| Crystal | Space group | Method | Remark | Result |
|---|---|---|---|---|
| BCaGaO6Sn | R3 | DFT-PBEsol | - | volume of the unit cell (hexagonal axes, 30 atoms) 360.3 Å³ |
| wurtzite CdS | - | PET-OMat-S (machine-learned potential) | - | volume of the conventional unit cell 104.7 Å³; number of formula units Z 2 |
| GaO | Immm | MACE-MPA-0 (machine-learned potential) | - | unit-cell volume (Z = 4) 108.0 Å³ |
| KRbSbScTe4 | P2/m | hybrid DFT (HSE06) | - | unit cell volume (8 atoms) 280.3 Å³ |
| AgCuO | Cmcm | r²SCAN+D4 | - | volume of the conventional unit cell 161.2 Å³; number of formula units Z 4 |
| As3Be4Na | P4/mmm | DFT-PBEsol | - | volume of the unit cell (Z = 1) 128.7 Å³; volume per atom 16.08 Å³ |
| In2GaAlP4 | P-4m2 | DFT (LDA) | - | volume of the unit cell 177.7 Å³; number of formula units Z 1 |
| CdMg4SeTe4 | Imm2 | DFT (r2SCAN) | - | volume of the unit cell 651.3 Å³; number of atoms in the cell 20 |
| Bi2Sb2S3Te3 | Cm | PBE+D3(BJ) | - | unit cell volume (20 atoms) 579.4 Å³ |
| SbScSeTe2 | R3m | PBE+D3(BJ) | - | unit cell volume (hexagonal axes) 416.1 Å³; number of atoms in the cell 15 |
| AcBi2KLi2 | P-3m1 | SevenNet-0 (machine-learned potential) | - | unit-cell volume (Z = 1) 193.8 Å³; volume per atom 32.31 Å³ |
| BaF6Zr | Cmme | PET-MAD-S 1.6 (machine-learned potential) | - | unit-cell volume (32 atoms) 478.9 Å³ |
| Cd2MgTe4Zn | Cm | hybrid DFT (HSE06) | - | cell volume V 533.1 Å³; number of formula units Z 2; volume per atom 33.32 Å³ |
| BiNbO6Sn2 | Pmm2 | rVV10 | - | unit cell volume 170.5 Å³; number of atoms in the cell 10 |
| ZrTiSi2 | Pmm2 | DFT (r2SCAN) | - | unit cell volume (16 atoms) 263.9 Å³; volume per atom 16.50 Å³ |
| B2CoFe2Ni | Cm | DFT-PBEsol | - | cell volume 103.1 Å³; number of formula units Z 2 |
| Sb | Im-3m | PBE+D3(BJ) | - | cell volume V 51.15 Å³; number of atoms in the cell 2 |
| Cs2CaZn2Se3S | Cm | DFT (r2SCAN) | - | cell volume 523.4 Å³; number of atoms in the cell 18 |
| Cl3Y | C2/m | SCAN | - | volume of the unit cell (Z = 4) 503.2 Å³ |
| CScY | P2/m | HISS+SOC | - | unit-cell volume 121.8 Å³; number of formula units Z 2 |
| Mg7Pt8Tl | P4/mmm | DFT (r2SCAN) | - | conventional cell volume (Z = 1) 253.1 Å³; volume per atom 15.82 Å³ |
| SrCdSCl2 | P2/m | rVV10 | - | unit cell volume (Z = 2) 263.5 Å³ |
| In2Ga5P2Sb5 | Cm | PBE+D4 | - | unit cell volume 778.4 Å³; number of atoms in the cell 28; volume per atom 27.80 Å³ |
| brannerite-type MgO6V2 | C2/m | DFT-PBE | it relaxed far from the starting structure | cell volume V (Z = 2) 247.3 Å³ |
| IrNi2Si4Ti | Pm | DFT-PBEsol | - | unit cell volume (Z = 1) 101.6 Å³ |
| CuV3 | Cmmm | HSEsol | - | unit cell volume 98.99 Å³; number of atoms in the cell 8 |
| Cu2Rh | Cmcm | r²SCAN-L | - | unit cell volume 152.6 Å³; number of atoms in the cell 12 |
| marcasite-type As2Ni | - | PET-OMat-S (machine-learned potential) | - | unit cell volume 99.40 Å³; number of formula units Z 2 |
| In2Sb2SeTe5 | Cm | PBE+D3(BJ) | - | volume of the conventional unit cell 601.3 Å³; number of formula units Z 2 |
| CeLa2N4Th | P2/m | DFT (r2SCAN) | - | unit cell volume 141.8 Å³; number of atoms in the cell 8 |
| CaIrNiSi2 | I-4m2 | DFT-PBEsol | - | unit-cell volume (10 atoms) 156.7 Å³; volume per atom 15.67 Å³ |
| α-C2Gd | - | r²SCANh | - | conventional cell volume 86.94 Å³; number of atoms in the cell 6 |